{"compound": "bcc W (110)/tetragonal Ta2Ni (110) interface", "method": "r2SCAN+rVV10", "W_sep [J/m^2]": 5.58, "closest atomic contact across the interface [angstrom]": 2.55, "contact potential difference (CPD) [eV]": 1.07}
{"compound": "Th2B2C3", "space_group": "Pnnm", "system": "holes", "method": "HSE06 + SOC", "Seebeck coefficient (1e+18 cm⁻³ doping, 900 K) [μV/K]": -27, "Seebeck coefficient (1e+19 cm⁻³ doping, 900 K) [μV/K]": -27, "Seebeck coefficient (1e+20 cm⁻³ doping, 900 K) [μV/K]": -26, "Seebeck coefficient (1e+21 cm⁻³ doping, 900 K) [μV/K]": -18}
{"compound": "C15 Co2Ta", "method": "EAM (force field)", "lowest ω_opt(Γ) (< 0 if imaginary) [cm⁻¹]": 62.95}
{"compound": "C4H4TlI3N2", "space_group": "P-1", "system": "-0.75% [010] uniaxial strain", "method": "HSE06+D3(BJ)", "average volume per atom [Å^3/atom]": 19.9}
{"compound": "Ru4NbZr5", "space_group": "P4/mmm", "method": "r2SCAN meta-GGA", "reflectance (λ = 450 nm) [%]": 50, "reflectance (λ = 550 nm) [%]": 52, "reflectance (λ = 633 nm) [%]": 56, "reflectance (λ = 650 nm) [%]": 57}
{"compound": "Ag4SiP8", "space_group": "I4_1/a", "method": "r2SCAN meta-GGA", "energy above the convex hull [meV per atom]": 7, "crystal binding energy relative to isolated atoms [eV/atom]": 3.40, "volumetric mass density [g/cm^3]": 4.77}
{"compound": "NiCoP6", "space_group": "C2/m", "method": "r2SCAN meta-GGA", "bare Drude plasma energy [eV]": 2.55, "unscreened plasma energy (minimum over polarisation directions) [eV]": 2.18, "energy of the lowest plasmon mode [eV]": 21.28, "αs (opaque sample) [%]": 56, "visible transmittance T_vis at a film thickness of 10 nm [%]": 23, "width of the photon-energy range with hyperbolic dispersion [eV]": 0.00}
{"compound": "Ag2CuSiS4", "space_group": "I-4", "method": "r2SCAN meta-GGA", "4d orbital population per Ag atom (occupied states)": 9.8, "barycentre of the filled part of the Ag 4d band referenced to the Fermi energy [eV]": -3.37, "3d orbital population per Cu atom (occupied states)": 9.6, "barycentre of the filled part of the Cu 3d band referenced to the Fermi energy [eV]": -2.06, "3p orbital population per Si atom (occupied states)": 2.2, "3p orbital population per S atom (occupied states)": 4.8}
{"compound": "HfFe2", "space_group": "Fd-3m", "system": "on the lattice of HfMo2", "method": "HISS", "density of states within about 0.2 eV of the Fermi energy [states/eV per atom]": 0.471, "spin polarization ratio near the Fermi energy [%]": 40.34, "maximum local spin moment [μ_B]": 3.219}
{"compound": "ordered LiIn0.5Al0.5Se2", "space_group": "I-4", "method": "HSE06 hybrid DFT", "lowest ω_opt(Γ) (< 0 if imaginary) [cm⁻¹]": 72.97}
{"compound": "NbRb3Te2Se2(011) slab", "space_group": "Pnma", "method": "r2SCAN+rVV10", "surface energy [J/m^2]": 0.27}
{"compound": "Np3CeLi4S8", "space_group": "R-3m", "method": "r2SCAN meta-GGA", "on-site magnetic moment m_Ce [μ_B]": -0.94, "on-site magnetic moment m_Np [μ_B]": 3.63}
{"compound": "BaGeSi", "space_group": "Pmmm", "method": "r2SCAN meta-GGA", "absorption cross section per unit volume of a small sphere in water from 400 to 700 nm [μm²/μm³]": 11, "absorption cross section per unit volume of a small sphere in water from 700 to 1350 nm [μm²/μm³]": 11}
{"compound": "Nb2Fe3Ni", "space_group": "P63/mmc", "method": "r2SCAN meta-GGA", "Nb-site Vzz [×10²¹ V/m²]": 1.62, "Nb-site field-gradient asymmetry parameter": 0.00, "Nb NQCC (absolute value) [MHz]": 12.6, "highest-frequency Nb NQR line [MHz]": 2.09, "Fe-site Vzz [×10²¹ V/m²]": -4.02, "Fe-site field-gradient asymmetry parameter": 0.46}
{"compound": "Pa3CrBa4O12", "space_group": "Im-3m", "method": "r2SCAN meta-GGA", "N(EF) with SOC [per eV per atom]": 0.64}
{"compound": "MgTbTlBr6", "space_group": "P-31c", "method": "r2SCAN+rVV10", "remark": "4f levels left out", "energy above the convex hull [meV per atom]": 31, "volumetric mass density [g/cm^3]": 4.74, "formation energy E_f calculated with spin–orbit coupling (SOC) [eV/atom]": -1.691}
{"compound": "CaMg2S3", "space_group": "C2/m", "method": "GGA-PBEsol", "unit cell dimension a [angstrom]": 6.534, "lattice parameter b [angstrom]": 3.773, "c [angstrom]": 9.238, "volumetric mass density [g/cm^3]": 2.696, "mean nearest-neighbour (NN) spacing [angstrom]": 2.640, "avg. distance from S to its 6 NNs [angstrom]": 2.669}
{"compound": "ordered Zr0.5Ti0.5MnCu4Ga2", "space_group": "I4/mmm", "method": "GGA-PBEsol", "density of states within about 0.4 eV of the Fermi energy [states/eV per atom]": 0.382, "spin polarization ratio near the Fermi energy [%]": 11.37, "maximum local spin moment [μ_B]": 3.526}
{"compound": "copper(II) tantalate (CuTa2O6)", "space_group": "P4_2/mnm", "system": "(111) surface plane", "method": "r2SCAN+U+rVV10", "remark": "may be polar", "surface energy [J/m^2]": 1.44}
{"compound": "zircon-type holmium(III) arsenate", "system": "V(As)", "method": "r2SCAN with HSE06 band edges", "number of unpaired electrons per defect of charge -3": 0.00, "number of unpaired electrons per defect of charge -4": 1, "number of unpaired electrons per defect of charge -5": 0.00}
{"compound": "HfTa3C2", "space_group": "P-3m1", "method": "r2SCAN meta-GGA", "average volume per atom [Å^3/atom]": 14.2}
{"compound": "GaCo2Zr2", "space_group": "C2/m", "method": "PBEsol+DMFT", "highest long-lived on-site d-electron moment in the paramagnetic (PM) phase [μ_B]": 0.152, "max. instantaneous d moment [μ_B]": 1.438, "mass enhancement m*/m": 1.180}
{"compound": "PtIr3Mg2Ge4", "space_group": "P-4m2", "method": "r2SCAN meta-GGA", "width of the photon-energy range with hyperbolic dispersion [eV]": 0.00, "mean imaginary part of the interband dielectric function from 800 to 2500 nm": 38}
{"compound": "MgCdSn2P4", "space_group": "I-4", "system": "electrons", "method": "HSE06 + SOC", "peak thermoelectric power factor per relaxation time at 300 K [×10¹⁰ W/(m K² s)]": 2.4, "peak thermoelectric power factor per relaxation time at 600 K [×10¹⁰ W/(m K² s)]": 20, "peak thermoelectric power factor per relaxation time at 900 K [×10¹⁰ W/(m K² s)]": 53}